Computed values

| compound | symmetry | case | method | remark | result |
|---|---|---|---|---|---|
| Ba2TeF2 | I4/mmm | mobile holes (h⁺) | r2SCAN+SOC | - | thermoelectric power at 600 K and a carrier density of 1e+18 cm⁻³ 667 μV K⁻¹; thermoelectric power at 600 K and a carrier density of 1e+19 cm⁻³ 470 μV K⁻¹; thermoelectric power at 600 K and a carrier density of 1e+20 cm⁻³ 281 μV K⁻¹; thermoelectric power at 600 K and a carrier density of 1e+21 cm⁻³ 148 μV K⁻¹ |
| Ag3Ga3SiSe8 | P-4 | electrons | r2SCAN+SOC | - | thermoelectric power at 600 K and a carrier density of 1e+18 cm⁻³ -356 μV K⁻¹; thermoelectric power at 600 K and a carrier density of 1e+19 cm⁻³ -173 μV K⁻¹; thermoelectric power at 600 K and a carrier density of 1e+20 cm⁻³ -55 μV K⁻¹ |
| bismuth scandium oxide | Pnma | conduction-band electrons | HSE06+SOC | - | thermoelectric power at 600 K and a carrier density of 1e+18 cm⁻³ -739 μV K⁻¹; thermoelectric power at 600 K and a carrier density of 1e+19 cm⁻³ -541 μV K⁻¹; thermoelectric power at 600 K and a carrier density of 1e+20 cm⁻³ -345 μV K⁻¹; thermoelectric power at 600 K and a carrier density of 1e+21 cm⁻³ -159 μV K⁻¹ |
| alpha-zinc molybdenum oxide | - | conduction-band electrons | r2SCAN+SOC | The electrons are so heavy that they may hop rather than move in bands, which the calculation assumes | thermoelectric power at 600 K and a carrier density of 1e+18 cm⁻³ -732 μV K⁻¹; thermoelectric power at 600 K and a carrier density of 1e+19 cm⁻³ -534 μV K⁻¹; thermoelectric power at 600 K and a carrier density of 1e+20 cm⁻³ -336 μV K⁻¹; thermoelectric power at 600 K and a carrier density of 1e+21 cm⁻³ -138 μV K⁻¹ |
| Si2Te3S | Cm | conduction-band electrons | r2SCAN+SOC | The undoped crystal's own electrons and holes change the coefficient by 10 μV/K or more up to 10¹⁸ per cm³ at 900 K, and the second set's often at heavier doping and lower temperature too. Those values hang on the gap, and on giving electrons and holes the same relaxation time. r2SCAN usually makes a gap too narrow. HSE06 gives these bands a gap of 1.38 eV | thermoelectric power at 600 K and a carrier density of 1e+18 cm⁻³ -511 μV K⁻¹; thermoelectric power at 600 K and a carrier density of 1e+19 cm⁻³ -315 μV K⁻¹; thermoelectric power at 600 K and a carrier density of 1e+20 cm⁻³ -139 μV K⁻¹; thermoelectric power at 600 K and a carrier density of 1e+21 cm⁻³ -47 μV K⁻¹ |
| calcium hafnium sulfide | Pnma | conduction-band electrons | HSE06+SOC | - | thermoelectric power at 600 K and a carrier density of 1e+18 cm⁻³ -645 μV K⁻¹; thermoelectric power at 600 K and a carrier density of 1e+19 cm⁻³ -449 μV K⁻¹; thermoelectric power at 600 K and a carrier density of 1e+20 cm⁻³ -268 μV K⁻¹; thermoelectric power at 600 K and a carrier density of 1e+21 cm⁻³ -101 μV K⁻¹ |
| NdBi2O4I | P4/mmm | electrons | HSE06 | - | thermoelectric power at 600 K and a carrier density of 1e+18 cm⁻³ -412 μV K⁻¹; thermoelectric power at 600 K and a carrier density of 1e+19 cm⁻³ -221 μV K⁻¹; thermoelectric power at 600 K and a carrier density of 1e+20 cm⁻³ -77 μV K⁻¹ |
| Zn4B6O12Se | I-43m | mobile holes (h⁺) | r2SCAN+SOC | - | thermoelectric power at 600 K and a carrier density of 1e+18 cm⁻³ 835 μV K⁻¹; thermoelectric power at 600 K and a carrier density of 1e+19 cm⁻³ 636 μV K⁻¹; thermoelectric power at 600 K and a carrier density of 1e+20 cm⁻³ 438 μV K⁻¹; thermoelectric power at 600 K and a carrier density of 1e+21 cm⁻³ 244 μV K⁻¹ |
| SnF3 | Fm-3m | mobile holes (h⁺) | r2SCAN+SOC | - | thermoelectric power at 600 K and a carrier density of 1e+18 cm⁻³ 753 μV K⁻¹; thermoelectric power at 600 K and a carrier density of 1e+19 cm⁻³ 554 μV K⁻¹; thermoelectric power at 600 K and a carrier density of 1e+20 cm⁻³ 355 μV K⁻¹; thermoelectric power at 600 K and a carrier density of 1e+21 cm⁻³ 153 μV K⁻¹ |
| anti-NiAs-type rhodium monoboride | - | mobile holes (h⁺) | HSE06+SOC | - | thermoelectric power at 600 K and a carrier density of 1e+18 cm⁻³ 0 μV K⁻¹; thermoelectric power at 600 K and a carrier density of 1e+19 cm⁻³ 0 μV K⁻¹; thermoelectric power at 600 K and a carrier density of 1e+20 cm⁻³ 0 μV K⁻¹; thermoelectric power at 600 K and a carrier density of 1e+21 cm⁻³ -1 μV K⁻¹ |
| terbium triformate | R3m | conduction-band electrons | HSE06 | - | thermoelectric power at 600 K and a carrier density of 1e+18 cm⁻³ -670 μV K⁻¹; thermoelectric power at 600 K and a carrier density of 1e+19 cm⁻³ -472 μV K⁻¹; thermoelectric power at 600 K and a carrier density of 1e+20 cm⁻³ -278 μV K⁻¹; thermoelectric power at 600 K and a carrier density of 1e+21 cm⁻³ -110 μV K⁻¹ |
| Cd2ZnS3 | Imm2 | mobile holes (h⁺) | r2SCAN+SOC | - | thermoelectric power at 600 K and a carrier density of 1e+18 cm⁻³ 680 μV K⁻¹; thermoelectric power at 600 K and a carrier density of 1e+19 cm⁻³ 482 μV K⁻¹; thermoelectric power at 600 K and a carrier density of 1e+20 cm⁻³ 292 μV K⁻¹; thermoelectric power at 600 K and a carrier density of 1e+21 cm⁻³ 127 μV K⁻¹ |
| ZnHfN2 | I-42d | conduction-band electrons | HSE06+SOC | - | thermoelectric power at 600 K and a carrier density of 1e+18 cm⁻³ -520 μV K⁻¹; thermoelectric power at 600 K and a carrier density of 1e+19 cm⁻³ -324 μV K⁻¹; thermoelectric power at 600 K and a carrier density of 1e+20 cm⁻³ -145 μV K⁻¹ |
| CaAlSiH | P3m1 | conduction-band electrons | HSE06+SOC | - | thermoelectric power at 600 K and a carrier density of 1e+18 cm⁻³ -614 μV K⁻¹; thermoelectric power at 600 K and a carrier density of 1e+19 cm⁻³ -416 μV K⁻¹; thermoelectric power at 600 K and a carrier density of 1e+20 cm⁻³ -221 μV K⁻¹; thermoelectric power at 600 K and a carrier density of 1e+21 cm⁻³ -64 μV K⁻¹ |
| Cu2AlBSe4 | I-4 | mobile holes (h⁺) | HSE06+SOC | - | thermoelectric power at 600 K and a carrier density of 1e+18 cm⁻³ 623 μV K⁻¹; thermoelectric power at 600 K and a carrier density of 1e+19 cm⁻³ 427 μV K⁻¹; thermoelectric power at 600 K and a carrier density of 1e+20 cm⁻³ 248 μV K⁻¹; thermoelectric power at 600 K and a carrier density of 1e+21 cm⁻³ 119 μV K⁻¹ |
| WMo2Te2Se4 | P3m1 | electrons | r2SCAN+SOC | The undoped crystal's own electrons and holes change the coefficient by 10 μV/K or more up to 10¹⁸ per cm³ at 600 K and up to 10¹⁹ at 900 K, and the second set's often at heavier doping and lower temperature too. Those values hang on the gap, and on giving electrons and holes the same relaxation time. r2SCAN usually makes a gap too narrow. HSE06 gives these bands a gap of 0.69 eV | thermoelectric power at 600 K and a carrier density of 1e+18 cm⁻³ -390 μV K⁻¹; thermoelectric power at 600 K and a carrier density of 1e+19 cm⁻³ -374 μV K⁻¹; thermoelectric power at 600 K and a carrier density of 1e+20 cm⁻³ -188 μV K⁻¹; thermoelectric power at 600 K and a carrier density of 1e+21 cm⁻³ -88 μV K⁻¹ |
| Sr4LaO(BO3)3 | Cm | mobile holes (h⁺) | r2SCAN+SOC | - | thermoelectric power at 600 K and a carrier density of 1e+18 cm⁻³ 772 μV K⁻¹; thermoelectric power at 600 K and a carrier density of 1e+19 cm⁻³ 574 μV K⁻¹; thermoelectric power at 600 K and a carrier density of 1e+20 cm⁻³ 375 μV K⁻¹; thermoelectric power at 600 K and a carrier density of 1e+21 cm⁻³ 177 μV K⁻¹ |
| dibismuth trisulfate | R-3 | conduction-band electrons | r2SCAN+SOC | - | thermoelectric power at 600 K and a carrier density of 1e+18 cm⁻³ -702 μV K⁻¹; thermoelectric power at 600 K and a carrier density of 1e+19 cm⁻³ -503 μV K⁻¹; thermoelectric power at 600 K and a carrier density of 1e+20 cm⁻³ -304 μV K⁻¹; thermoelectric power at 600 K and a carrier density of 1e+21 cm⁻³ -99 μV K⁻¹ |
| BaZrV2O8 | P-3m1 | electrons | HSE06+SOC | - | thermoelectric power at 600 K and a carrier density of 1e+18 cm⁻³ -683 μV K⁻¹; thermoelectric power at 600 K and a carrier density of 1e+19 cm⁻³ -485 μV K⁻¹; thermoelectric power at 600 K and a carrier density of 1e+20 cm⁻³ -291 μV K⁻¹; thermoelectric power at 600 K and a carrier density of 1e+21 cm⁻³ -121 μV K⁻¹ |
| NaTbS2 | R-3m | mobile holes (h⁺) | r2SCAN+SOC | - | thermoelectric power at 600 K and a carrier density of 1e+18 cm⁻³ 704 μV K⁻¹; thermoelectric power at 600 K and a carrier density of 1e+19 cm⁻³ 507 μV K⁻¹; thermoelectric power at 600 K and a carrier density of 1e+20 cm⁻³ 317 μV K⁻¹; thermoelectric power at 600 K and a carrier density of 1e+21 cm⁻³ 153 μV K⁻¹ |
| ZnInGaSe3S | P1 | conduction-band electrons | HSE06+SOC | - | thermoelectric power at 600 K and a carrier density of 1e+18 cm⁻³ -371 μV K⁻¹; thermoelectric power at 600 K and a carrier density of 1e+19 cm⁻³ -185 μV K⁻¹; thermoelectric power at 600 K and a carrier density of 1e+20 cm⁻³ -60 μV K⁻¹ |
| ZnGa2TeSe3 | P1 | mobile holes (h⁺) | HSE06+SOC | - | thermoelectric power at 600 K and a carrier density of 1e+18 cm⁻³ 554 μV K⁻¹; thermoelectric power at 600 K and a carrier density of 1e+19 cm⁻³ 360 μV K⁻¹; thermoelectric power at 600 K and a carrier density of 1e+20 cm⁻³ 189 μV K⁻¹; thermoelectric power at 600 K and a carrier density of 1e+21 cm⁻³ 88 μV K⁻¹ |
| antiperovskite Sr3PbO | - | conduction-band electrons | r2SCAN+SOC | The undoped crystal's own electrons and holes change the coefficient by 10 μV/K or more up to 10¹⁹ per cm³ at 300 K, up to 10²⁰ at 600 K and up to 10²⁰ at 900 K, and the second set's often at heavier doping and lower temperature too. Those values, of which some even have their sign reversed, hang on the gap, and on giving electrons and holes the same relaxation time. r2SCAN usually makes a gap too narrow. HSE06 gives these bands a gap of 0.02 eV | thermoelectric power at 600 K and a carrier density of 1e+18 cm⁻³ 23 μV K⁻¹; thermoelectric power at 600 K and a carrier density of 1e+19 cm⁻³ -39 μV K⁻¹; thermoelectric power at 600 K and a carrier density of 1e+20 cm⁻³ -114 μV K⁻¹; thermoelectric power at 600 K and a carrier density of 1e+21 cm⁻³ -46 μV K⁻¹ |
| NaBa4B3N6 | Im-3m | conduction-band electrons | r2SCAN+SOC | - | thermoelectric power at 600 K and a carrier density of 1e+18 cm⁻³ -635 μV K⁻¹; thermoelectric power at 600 K and a carrier density of 1e+19 cm⁻³ -438 μV K⁻¹; thermoelectric power at 600 K and a carrier density of 1e+20 cm⁻³ -253 μV K⁻¹; thermoelectric power at 600 K and a carrier density of 1e+21 cm⁻³ -110 μV K⁻¹ |